Within r2SCAN meta-GGA, lead bismuth oxide (PbBi₃O₇) (C222₁) is found to have a cell volume V (44 atoms) of 673.2 Å³.

LaMgSn intermetallic (Pnma) was studied in r2SCAN meta-GGA, where its cell volume V equals 340.8 Å³, its number of formula units Z equals 4 and its volume per atom equals 28.40 Å³.

Within DFT (PBEsol), Ag4CuIn (F-43m) is found to have a cell volume V of 435.8 Å³ and a number of formula units Z of 4.

2H-tungsten disulfide was studied in r2SCAN meta-GGA, where its cell volume V (6 atoms) equals 114.6 Å³.

Within DFT (PBEsol), ScRhPtAu intermetallic (Pmmm) is found to have a cell volume V (4 atoms) of 62.46 Å³.

Nb₄As₃P (C2) was studied in DFT (PBEsol), where its cell volume V (16 atoms) equals 267.8 Å³.

Be₂InSi₂N₅ (P2₁) was studied in r2SCAN meta-GGA, where its cell volume V (20 atoms) equals 190.6 Å³.

Within r2SCAN meta-GGA, barium calcium titanium oxide (BaCaTi₂O₆) (R3m) is found to have a cell volume V (hexagonal axes, 30 atoms) of 369.8 Å³ and a volume per atom of 12.33 Å³.

Within rVV10, SiGeS₄ (I4₁/a) is found to have a cell volume V of 528.4 Å³ and a number of formula units Z of 4.

Within r2SCAN+rVV10, thallium holmium telluride (TlHoTe₂) (R-3m) is found to have a cell volume V (hexagonal axes, Z = 3) of 404.0 Å³ and a volume per atom of 33.67 Å³.

C₁₂H₁₃N₅O₂S (P-1) was studied in r2SCAN+rVV10, where its cell volume V (Z = 2) equals 644.8 Å³ and its volume per atom equals 9.770 Å³.

Within mBEEF, VRu₃ intermetallic (Imm2) is found to have a cell volume V (Z = 2) of 105.8 Å³ and a volume per atom of 13.22 Å³.